Crystal & Space group & Method & Result \\
\hline
Ti$_{14}$Sn$_{2}$O$_{3}$ & C2/m & r2SCAN & first-stage gravimetric Al uptake capacity 3.8 % \\
Ba$_{2}$NiF$_{6}$ & I4/mmm & r2SCAN+U & magnetic moment 0.00 μ_B/atom \\